Simulation summary

compound & symmetry & theory & remark & result & measured \\
\hline
orthorhombic ZrPtGe(001) deposited on hexagonal AlN(10-10) & - & r²SCAN+rVV10 & this method failed a lab check: work of separation & ideal work of separation 2.20 J/m2 & - \\
C$_{4}$H$_{12}$N$_{6}$O$_{3}$ & P-1 & r²SCAN+rVV10 & - & mean atoms-in-molecules (AIM) basin volume for C 6.7 Å^3; mean atoms-in-molecules (AIM) basin volume for H 4.5 Å^3; mean atoms-in-molecules (AIM) basin volume for O 15.8 Å^3; mean atoms-in-molecules (AIM) basin volume for N 13.5 Å^3 & - \\
Au2 S3 Si1 & Cmc2$_{1}$ & r²SCAN+rVV10 shifted to the HSE06 gap & - & calculated onset energy in excess of the band gap E$_{g}$ 0.51 eV; lowest photon energy with direct absorption coefficient α$_{dir}$ ≥ 10 μm⁻¹ 3.19 eV; direct-transition absorption coefficient α(589 nm) 0.00 per μm; ideal PCE at 0.5 μm absorber thickness (direct transitions only) 10.6 % & - \\
magnesium orthosilicate & I-42d & r²SCAN & - & a 6.934 Å; length of lattice vector c 6.444 Å; crystal density 3.017 g/cm^3; mean nearest-neighbour distance 1.732 Å; shortest O nearest-neighbour distance 1.635 Å; maximum distance from O to its first-shell neighbors 1.635 Å & Mg2SiO4 (forsterite, Pnma): density 3.22 g/cm³ (specific gravity) \\
Al1 O4 Si1 Tl1 & Pnma & r²SCAN & - & density of states effective mass for electrons 0.53 m0; effective density of states at the conduction band edge at 300 K 9.8e+18 cm⁻³; energy separation to the next conduction band 0.89 eV; m$_{h}$* 4.1 m0; m$_{h}$* (DOS) 6.9 m0; valence-band effective DOS at 300 K 4.6e+20 cm⁻³ & - \\
Mn1 N3 Na1 Pa1 & C2/m & r²SCAN shifted to the HSE06 gap & - & calculated onset energy in excess of the band gap E$_{g}$ 0.13 eV; lowest photon energy with direct absorption coefficient α$_{dir}$ ≥ 10 μm⁻¹ 2.50 eV; direct-transition absorption coefficient α(589 nm) 5.5 per μm; ideal PCE at 0.5 μm absorber thickness (direct transitions only) 27.0 % & - \\
Sr(OH)F & Pmn21 & r²SCAN & - & effective mass of electrons along the crystallographic a axis 0.50 m0; effective mass of electrons along the crystallographic c axis 0.51 m0; electron effective mass along b 0.53 m0 & - \\
Fe1 Na2 O3 & C2/m & r²SCAN+U & - & crystal density 3.85 g/cm^3 & - \\